DFT results

| Crystal | Symmetry | Theory | Remark | Result |
|---|---|---|---|---|
| orthorhombic Na2MgMn2P2H2 | Cmce | DFT (r2SCAN) | - | magnetic moment per formula unit 0.00 μB |
| monoclinic Mn2Ti2Sb2O11 | C2/m | DFT (r2SCAN) | another spin order may be lower | magnetic moment 6.00 μB per formula unit |
| orthorhombic Cr5Al | Cmmm | BLYP | doubtful; other calculations of this phase find no net moment | net magnetic moment 2.63 μB per formula unit |
| Ti6C5N2 | P-3m1 | r2SCAN+rVV10 | - | total magnetic moment 0.00 μB per formula unit |
| cubanite (CuFe2S3) | Pnma | BEEF-vdW | in its own antiferromagnetic order | magnetic moment per formula unit 0.00 μB |
| Cs3CrF6 | Fm-3m | vdW-DF | another spin order may be lower | magnetic moment 3.0 μB/formula unit |
| tetragonal Co4Ni4N | I4/mmm | DFT (PBEsol) | another spin order may be lower | net magnetic moment 7.40 μB per formula unit |
| Co2AgAl | P-6m2 | optB88-vdW | another spin order may be lower | total spin moment 1.67 μB per formula unit |
| EuS | Fm-3m | DFT (r2SCAN) | - | net moment 6.97 μB/formula unit |
| orthorhombic Al2TiO5 | Pbam | DFT (r2SCAN) | - | total magnetic moment per formula unit 0.00 μB |
| tetragonal Co2RhAl | P4/mmm | hybrid DFT (HSE06) | another spin order may be lower | total magnetic moment 3.96 μB per formula unit |
| orthorhombic ZnBeS2 | Pmm2 | hybrid DFT (HSE06) | - | total magnetic moment 0.00 μB per formula unit |
| triclinic Si5Te8I2Br2 | P1 | r2SCAN+D4 | - | magnetic moment 0.00 μB per formula unit |
| hexagonal Mn2Ge | P6_3/mmc | MS-B86bl | other calculations of this phase find no net moment | net magnetic moment 4.11 μB per formula unit |
| tetragonal LuZrOsZn | P4/nmm | DFT (r2SCAN) | - | net magnetic moment 0.00 μB per formula unit |
| Heusler FeCo2In | Fm-3m | PW91 | - | total spin moment 5.19 μB per formula unit |